Computed values

Formula  Space group  System  Method  Remark  Intrinsic resistivity at 300 K [uOhm cm]  experiment
TaNb$_{2}$C$_{3}$  P$\bar{3}$m1  -  DFT-PBEsol  -  19.1  -
AuNa  Fd$\bar{3}$m  -  DFT-PBEsol  doubtful  16.3  -
FeSi-type AlPd  -  -  DFT-PBEsol  -  14.2  -
Ta2Si  I4/mcm  +3% biaxial strain in the (110) plane, other dimensions held  DFT-PBEsol  -  45.6  unstrained Ta2Si (C16, I4/mcm): resistivity = 124 μΩ cm
NbZrCN  I4$_{1}$md  -  DFT-PBEsol  -  28.8  -
RbRuP  P4/nmm  -  DFT-r2SCAN  -  30.9  -
WNbCN  P3m1  -  DFT-r2SCAN  doubtful  25.4  -
Cu$_{2}$CaLiSb$_{2}$  P$\bar{3}$m1  -  DFT-r2SCAN  -  27.9  -